Computed values

Task: estimate the LDA result for InGa<sub>2</sub>As<sub>3</sub> (P1, #1).
Answer: computed E<sub>LUMO</sub> − E<sub>HOMO</sub> 0.023 eV

Q: What does SG4 give for neutral selenium on the lead site (next to 6 Se) in Pb<sub>3</sub>Sn<sub>2</sub>SSe<sub>4</sub> (I4/mmm, #139) (30-atom cell)?
A: The computed E<sub>LUMO</sub> − E<sub>HOMO</sub> is 0.000 eV.